Computed values

CrFe3Li3O8 (C2/m) was studied in r2SCAN+U, where its distance to the convex hull equals 83 meV per atom and its theoretical density equals 4.23 g/cm^3.
Within rMS-RPBEl, ordered Sc0.5In0.25Al0.25N (R-3m) (-1.5% isotropic strain within the (0001) plane) is found to have an energy relative to the unstrained structure of 8.280 meV per atom and an avg. in-plane stress (+ = tension) of -7.686 GPa.
A (101) slab of Au4Rh (approx. thickness: 10 Å, orientation: {531} (parent cubic basis), substitution: Cu for outermost Au) was studied in r2SCAN, where its electron work function equals 5.04 eV.
Within r2SCAN+rVV10, BiAu2La2 (P4/mbm) is found to have a La 5d orbital occupancy per atom of 2.1, an occupied La 5d band center relative to the Fermi level of -2.70 eV, a La 4f orbital occupancy per atom of 0.2, an occupied La 4f band center relative to the Fermi level of -2.20 eV, an Au 5d orbital occupancy per atom of 9.5 and an occupied Au 5d band center relative to the Fermi level of -5.15 eV.
Al2FeZr6 (P-62m) was studied in r2SCAN, where its Bader partial charge averaged over Zr sites equals 0.83 e, its Bader partial charge averaged over Fe sites equals -2.03 e and its Bader partial charge averaged over Al sites equals -1.48 e.
Within r2SCAN+rVV10, AmICl (Pnma) is found to have an Am-site μ_spin magnitude (incl. SOC) of 6.45 μ_B and a total spin magnetization with SOC of 6.87 μB per formula unit.
Within r2SCAN, Al4FeLa2Ge2 (I4/mmm) is found to have a Bader partial charge averaged over La sites of 1.27 e, a Bader partial charge averaged over Fe sites of -3.41 e, a Bader partial charge averaged over Al sites of 1.16 e and a Bader partial charge averaged over Ge sites of -1.89 e.
Within r2SCAN, Ti2SiP3 (P-4m2) is found to have a plasma energy ħω_p of 3.76 eV, a root mean square (RMS) electron velocity on the Fermi surface of 5.41 ×10⁵ m/s, a ρ0 × λ of 19.8 ×10⁻¹⁶ Ω m², a minimum plasma energy ħω_p of 1.61 eV, a Drude plasma energy (maximum over directions) of 4.46 eV and a resistivity–mean free path product along the best axis of 14.2 ×10⁻¹⁶ Ω m².